DFT results

Q: What does DFT (r2SCAN) give for NbMoCN (Pmm2)?
A: The net spin moment is 0.00 μB/atom.

Q: What does r2SCAN with HSE06 band edges give for a C-for-As substitution in orthorhombic Ca$_3$AsN?
A: The unpaired electron number in the q = +1 state is 2, the unpaired electron number in the q = 0 state is 1 and the unpaired electron number in the q = -1 state is 0.00.

Q: What does r2SCAN+U give for triclinic Ag$_3$V$_4$O$_{12}$ (P1)?
A: The heat of formation is -1.77 eV/atom.

Q: What does MACE-MPA-0 (machine-learned potential) give for Pb3Sn3SeS5 (Cm) (+1.5% biaxial strain in the (100) plane, other dimensions held) (remark: without LO-TO splitting)?
A: The highest Γ-point phonon frequency is 223 cm^-1.

Q: What does DFT (r2SCAN) give for rhombohedral ZrTaC$_2$ (R$\bar{3}$m)?
A: The density of states at the Fermi level is 0.27 per eV per atom.

Q: What does r2SCAN+rVV10 give for monoclinic C$_{10}$H$_8$Br$_4$CdN$_2$ (P2$_1$/c)?
A: The energy separation ΔE to the next valence band is 0.00 eV.

Q: What does DFT (r2SCAN) give for HfB2O5 (P21/c)?
A: The modulus of elasticity in shear (isotropic) is 147 GPa, the isotropic Young's modulus is 367 GPa, the effective isotropic Poisson ratio is 0.245, the elastic stiffness coefficient c$_{11}$ is 420 GPa, the elastic stiffness coefficient c$_{12}$ is 146 GPa and the elastic stiffness coefficient c$_{13}$ is 110 GPa.

Q: What does Boltzmann equation in r2SCAN give for wurtzite magnesium selenide (P6$_3$mc) (temperature: 300)?
A: The r2SCAN direction-averaged lattice thermal conductivity κ$_L$ at room temperature is 24.3 W/m-K, the minimum over directions of the lattice thermal conductivity κ$_l$ at room temperature from r2SCAN Boltzmann transport is 23.14 W/m-K, the highest-to-lowest directional ratio of lattice thermal conductivity κ$_l$ at room temperature obtained by solving the BTE with r2SCAN force constants is 1.15, the r2SCAN BTE mode-averaged phonon linewidth normalized by frequency at room temperature is 0.75 % and the fractional contribution of intermode tunnelling to κ$_{ph}$ at room temperature from the phonon Boltzmann equation in r2SCAN is 0.16 %.

Q: What does DFT (r2SCAN) give for hexagonal Ca$_3$V$_2$O$_3$S$_4$ (P6$_3$) (at 300 K)?
A: The κ$_L$,a is 1.2 W/m-K, the lattice thermal conductivity κ$_l$ in the b direction is 1.2 W/m-K and the lattice thermal conductivity along the c axis is 2.1 W/m-K.

Task: estimate the r2SCAN+rVV10 result for rhombohedral Rb$_4$Ce$_3$SmS$_8$ (R$\bar{3}$m).
Answer: energy above the hull (EAH) 1 meV/atom, density 4.15 g/cm3 and net magnetisation (Sm-4f moments not included) 1 μB per formula unit

Task: estimate the DFT (r2SCAN) result for ZrCuGe (Pnma).
Answer: interband part of Im ε(ω) at a photon energy of 0.5 eV 37, interband part of Im ε(ω) at a photon energy of 0.75 eV 34, interband part of Im ε(ω) at a photon energy of 1 eV 25, interband part of Im ε(ω) at a photon energy of 1.25 eV 20, interband part of Im ε(ω) at a photon energy of 1.5 eV 19 and interband part of Im ε(ω) at a photon energy of 2 eV 20

Q: What does r2SCAN with HSE06 band edges give for interstitial H in BaTa2O6 (P-31m) (in the growth that favours it most)?
A: The ΔE$_f$(q = +1) with the Fermi energy at the VBM is -2.35 eV and the ΔE$_f$(q = -1) with the Fermi energy at the VBM is 5.78 eV.